DFT results

orthorhombic PbTi [Cmcm] by r2SCAN+SOC => unit cell volume (8 atoms) 174.3 Å³
monoclinic CuGeO₃ [P2₁/c] by r2SCAN+U => unit cell volume (20 atoms) 204.6 Å³